{"compound": "orthorhombic AlN (aluminum nitride)", "space_group": "Pbam", "system": "wavelength: 193, thickness: 2000, diameter: 80, bias: 5, gap: HSE06, bands: semilocal, hole mobility: 30, shift: 0.49", "method": "a device simulation on DFT inputs", "remark": "with an input set by hand", "μp in the photodiode [cm²/Vs]": 30.0}